Calculated properties

When Al1 Nd2 Ni2 (Immm, orthorhombic) is calculated with r2SCAN meta-GGA (remark: 4f moments left out), the total spin moment per formula unit is 0.00 μB.
When Am2 Fe2 O3 Se2 (I4/mmm, tetragonal) is calculated with r2SCAN meta-GGA, the total spin moment per formula unit is 4.00 μB.
We ran vdW-DF2 on Mo2 S5 Se1 V1 (P3m1, trigonal) (remark: another spin order may be lower) and found that its total spin moment per formula unit is 0.90 μB.
When Hg1 Pt2 Sc2 (Pmmn, orthorhombic) is calculated with r2SCAN+rVV10, the total spin moment per formula unit is 0.00 μB.
We ran r2SCAN meta-GGA on Na4LiMg2AlF12 (P-1) and found that its total spin moment per formula unit is 0.00 μB.
We ran HSE06+D3 on Br1 Cl2 Te6 (Cm, monoclinic) and found that its total spin moment per formula unit is 0.00 μB.
When Al24 Pt1 Ti7 (P4/mmm, tetragonal) is calculated with r2SCAN meta-GGA, the total spin moment per formula unit is 0.00 μB.
We ran r2SCAN+rVV10 on Cs1 Fr1 Pt1 Sb2 (Cmcm, orthorhombic) and found that its total spin moment per formula unit is 0.00 μB.
When Bi2 O1 Se2 (P4/nmm, tetragonal) is calculated with r2SCAN meta-GGA, the total spin moment per formula unit is 0.00 μB.
When Ca2 O6 Pt1 Pu1 (C2/m, monoclinic) is calculated with r2SCAN meta-GGA, the total spin moment per formula unit is 0.00 μB.
We ran MS-B86bl on Ca1 Fe1 Ge2 Ru1 (I-4m2, tetragonal) and found that its total spin moment per formula unit is 2.35 μB.
When L12 Fe3Ge is calculated with TPSS, the total spin moment per formula unit is 6.39 μB.